rhombohedral Al₄PBiSb₂ (space group R3m)
functional: DFT-PBEsol
conventional cell volume (hexagonal axes): 659.2 Å³
number of atoms in the cell: 24

tetragonal Ti₂MoAl (space group P4/mmm)
functional: DFT (r2SCAN)
conventional cell volume: 64.18 Å³
number of formula units Z: 1